First-principles data

Within r2SCAN, Ca$_2$RhIrGa (space group Imm2) is found to have a Fermi-level density of states g(E$_F$) in the presence of SOC of 0.35 per eV per atom. LaAu$_6$Ga$_4$ (space group P$\bar{6}$m2) was studied in r2SCAN, where its hyperbolic window width equals 0.00 eV and its mean imaginary dielectric constant ε₂ due to interband transitions at wavelengths of 800 to 2500 nm equals 51. Within r2SCAN+rVV10, Sr$_3$In$_2$P$_4$ (space group Pnnm) (600 K) is found to have a single-grain lattice thermal conductivity κ$_l$ (a axis, 100 nm grain) of 0.79 W/(m·K), an intragranular κ$_{lat}$ along the b axis (grain size 100 nm) of 0.89 W/(m·K) and a lattice thermal conductivity κ$_L$ of an individual 100 nm crystallite along the c axis of 1.7 W/(m·K). AlSb (space group P6$_3$/mmc) ((0001) biaxial strain, ε = +2%) was studied in HSE06, where its min. optical phonon freq. at Γ (imag. as negative) equals 110.3 cm-1. KBa3Al5SiO12Te (space group P2) was studied in r2SCAN, where its K$_0$ equals 89 GPa. Within r2SCAN, CaBiCr$_2$O$_8$ (space group I$\bar{4}$m2) is found to have an absolute local spin moment on Cr including SOC of 0.42 μB and a total spin moment (SOC included) of 0.97 μB per formula unit. Within r2SCAN, Zn$_3$ScGaO$_6$ (space group R3m) (600 K) is found to have a cubic-to-harmonic force ratio in percent at classical thermal displacements of 26, a four-phonon percentage of the total scattering rate of heat-carrying phonons of 14 and a 100 × κ$_C$/(κ$_P$ + κ$_C$) of 5. Gd$_2$ThMg (space group P4/mmm) was studied in r2SCAN, where its interband part of Im ε(ω) at a photon energy of 3 eV equals 12 and its interband part of Im ε(ω) at a photon energy of 5 eV equals 4.9. Within r2SCAN, Zr$_4$SbN$_2$S (space group P$\bar{6}$m2) is found to have a K$_0$ of 164 GPa. Hf$_2$Ti$_3$Zn$_3$ (space group Pmmm) was studied in r2SCAN, where its PDOS(E$_F$) of hafnium 5d orbitals per eV per atom of Hf equals 0.78, its PDOS(E$_F$) of titanium 3d orbitals per eV per atom of Ti equals 0.81 and its PDOS(E$_F$) of zinc 3d orbitals per eV per atom of Zn equals 0.014. Within r2SCAN, Au$_3$ZnGa$_2$ (space group Pmmn) (remark: metallic, and in good metals electrons carry most of the heat) is found to have a K/G of 2.78, a longitudinal sound velocity of 3.38 km/s, a shear sound velocity of 1.67 km/s, an average sound speed v$_{avg}$ of 1.87 km/s, a T$_D$ of 217 K and a theoretical minimum κ$_L$ of 0.57 W/(m·K). zinc blende Si$_{0.5}$Ge$_{0.5}$ (uniaxial strain ∥ [110]: +0.75%) was studied in r2SCAN, where its min. optical phonon freq. at Γ (imag. as negative) equals 411.3 cm-1.